Simulation summary

* Ag<sub>4</sub>AuGa<sub>3</sub> (I4/mmm, tetragonal): r²SCAN mean Bader effective charge Q<sub>B</sub> of Ag -0.04 e, mean Bader effective charge Q<sub>B</sub> of Au -0.56 e, mean Bader effective charge Q<sub>B</sub> of Ga 0.23 e
* Ta<sub>2</sub>Ru<sub>5</sub>B<sub>2</sub>As (P4/mbm, tetragonal): r²SCAN mean Bader effective charge Q<sub>B</sub> of Ta 1.43 e, mean Bader effective charge Q<sub>B</sub> of Ru -0.43 e, mean Bader effective charge Q<sub>B</sub> of B -0.29 e, mean Bader effective charge Q<sub>B</sub> of As -0.10 e
* CaYGa6 (Pmm2): r²SCAN mean Bader effective charge Q<sub>B</sub> of Ca 1.33 e, mean Bader effective charge Q<sub>B</sub> of Y 1.56 e, mean Bader effective charge Q<sub>B</sub> of Ga -0.48 e
* C<sub>8</sub>H<sub>6</sub>BrIN<sub>2</sub>O<sub>3</sub> (P-1, triclinic): r²SCAN+rVV10 mean Bader effective charge Q<sub>B</sub> of C 0.25 e, mean Bader effective charge Q<sub>B</sub> of H 0.16 e, mean Bader effective charge Q<sub>B</sub> of O -0.75 e, mean Bader effective charge Q<sub>B</sub> of N -0.50 e, mean Bader effective charge Q<sub>B</sub> of I 0.24 e, mean Bader effective charge Q<sub>B</sub> of Br 0.04 e